Calculated properties

## Ti3AsN2 (P6_3/mmc)
r²SCAN results
states at the Fermi level per eV per atom of its element (Ti 3d): 0.95
states at the Fermi level per eV per atom of its element (As 4s): 0.018
states at the Fermi level per eV per atom of its element (As 4p): 0.20
states at the Fermi level per eV per atom of its element (N 2p): 0.19

## Sc-Pd-Al compound Sc3Pd2Al3 (P-62m)
r²SCAN results
states at the Fermi level per eV per atom of its element (Sc 3d): 0.84
states at the Fermi level per eV per atom of its element (Pd 4d): 0.12
states at the Fermi level per eV per atom of its element (Al 3p): 0.46

## V-Cr-Ga compound V5Cr4Ga (P4/mmm)
r²SCAN results
states at the Fermi level per eV per atom of its element (V 3d): 0.83
states at the Fermi level per eV per atom of its element (Cr 3d): 0.48
states at the Fermi level per eV per atom of its element (Ga 4s): 0.019
states at the Fermi level per eV per atom of its element (Ga 4p): 0.12

## Hf7Sb2As2 (Imm2)
r²SCAN results
states at the Fermi level per eV per atom of its element (Hf 5d): 0.85
states at the Fermi level per eV per atom of its element (Sb 5s): 0.011
states at the Fermi level per eV per atom of its element (Sb 5p): 0.12
states at the Fermi level per eV per atom of its element (As 4s): 0.010
states at the Fermi level per eV per atom of its element (As 4p): 0.10

## BaAu3P (Cmcm)
r²SCAN results
states at the Fermi level per eV per atom of its element (Ba 5d): 0.47
states at the Fermi level per eV per atom of its element (Au 5d): 0.12
states at the Fermi level per eV per atom of its element (P 3p): 0.58

## Y3Ag2Zn4 (C2/m)
r²SCAN results
states at the Fermi level per eV per atom of its element (Y 4d): 1.23
states at the Fermi level per eV per atom of its element (Ag 4d): 0.059
states at the Fermi level per eV per atom of its element (Zn 3d): 0.010

## Ce2Rh6H (cerium rhodium hydride) (Fm-3m)
r²SCAN results
states at the Fermi level per eV per atom of its element (Ce 5d): 0.38
states at the Fermi level per eV per atom of its element (Ce 4f): 0.36
states at the Fermi level per eV per atom of its element (Rh 4d): 0.78
states at the Fermi level per eV per atom of its element (H 1s): 0.014

## CeCr2B6 (cerium chromium boride) (Immm)
r²SCAN results
states at the Fermi level per eV per atom of its element (Ce 5d): 0.14
states at the Fermi level per eV per atom of its element (Ce 4f): 0.78
states at the Fermi level per eV per atom of its element (Cr 3d): 0.72
states at the Fermi level per eV per atom of its element (B 2p): 0.069

## hexagonal YSi2
r²SCAN results
states at the Fermi level per eV per atom of its element (Y 4d): 0.64
states at the Fermi level per eV per atom of its element (Si 3p): 0.36

## CoMn5Se12 (C2/m)
r²SCAN+rVV10 results
states at the Fermi level per eV per atom of its element (Co 3d): 0.38
states at the Fermi level per eV per atom of its element (Mn 3d): 0.10
states at the Fermi level per eV per atom of its element (Se 4p): 0.33

## Sc2ZrCo4Ge4 (Immm)
r²SCAN results
states at the Fermi level per eV per atom of its element (Sc 3d): 0.33
states at the Fermi level per eV per atom of its element (Zr 4d): 0.84
states at the Fermi level per eV per atom of its element (Co 3d): 0.85
states at the Fermi level per eV per atom of its element (Ge 4s): 0.014
states at the Fermi level per eV per atom of its element (Ge 4p): 0.17

## Sn4SbTeSe2 (P2/m)
r²SCAN+rVV10 results
states at the Fermi level per eV per atom of its element (Se 4p): 0.35